Calculated properties

Compound  Symmetry  Theory  Remark  Magnetic moment per atom [μB per atom]
Sr$_{3}$PbSeS$_{3}$  Pm$\bar{3}$m  r²SCAN+rVV10  -  0.00
LiMn$_{2}$O(PO$_{4}$)$_{2}$  Pnma  r²SCAN+U  -  0.00
Ce1 Ru2 Sb2  I4/mmm  r²SCAN  -  0.21
ordered CdTe$_{0.25}$Se$_{0.25}$S$_{0.5}$  I$\bar{4}$  r²SCAN+rVV10  -  0.00
Fe3Co5  P4/mmm  r²SCAN  -  2.25
ErScNi  Pnma  r²SCAN  4f moments left out  0.00
Hf3Fe  Pm-3n  HSE06  not the ground state  0.18
WRhCoCu  F-43m  HSE06  -  0.27